Computed values

[DFT-r2SCAN] InGa2AlAs4 in No. 38: a-axis length = 4.083 Å, lattice parameter b = 8.169 Å, cell parameter along the c axis = 11.59 Å
[HSE06+D3] ZrSnSSe3 in P3m1: a-axis length = 3.765 Å, cell parameter along the c axis = 12.52 Å, volumetric mass density = 5.174 g/cm³, mean NN distance = 2.647 Å, min. S–1NN distance = 2.565 Å, maximum first-shell bond length around sulfur = 2.565 Å
[DFT-HSE06] RbScGaF7 in No. 38, -1.2% uniaxial strain along [001]: a-axis length = 3.992 Å, lattice parameter b = 6.392 Å, cell parameter along the c axis = 10.63 Å, volumetric mass density = 4.079 g/cm³, mean NN distance = 2.082 Å, min. Rb–1NN distance = 2.808 Å
[DFT-r2SCAN] CdZn4S2Te3 in No. 8: a-axis length = 13.81 Å, lattice parameter b = 4.198 Å, cell parameter along the c axis = 10.20 Å, volumetric mass density = 5.277 g/cm³, mean NN distance = 2.448 Å, conventional unit cell angle β = 119.1 deg
[DFT-r2SCAN] NbW in No. 129: a-axis length = 3.214 Å, cell parameter along the c axis = 6.507 Å
[DFT-r2SCAN] Rb3KCu2P2 in No. 6: a-axis length = 6.207 Å, lattice parameter b = 5.916 Å, cell parameter along the c axis = 6.516 Å
[DFT-HSE06] Na2LiMoO3F3 in No. 146: a-axis length = 5.340 Å, cell parameter along the c axis = 15.15 Å, volumetric mass density = 3.380 g/cm³, mean NN distance = 1.959 Å
[DFT-r2SCAN] Cd3Sn2Se2Te3 in C2/m, -0.75% biaxial strain in the (001) plane: a-axis length = 14.08 Å, lattice parameter b = 4.294 Å, cell parameter along the c axis = 10.60 Å, volumetric mass density = 6.692 g/cm³, mean NN distance = 2.873 Å, min. Cd–1NN distance = 2.844 Å